First-principles data

When cubic Fe1 La1 O6 Sr2 (#225) is calculated with vdW-DF2 (remark: not the ground state), the total spin moment is 3.0 μB per formula unit.
We ran HISS on NpNi2 (Fd-3m) (remark: other calculations of this phase find no net moment) and found that its magnetic moment is 4.04 μB per formula unit.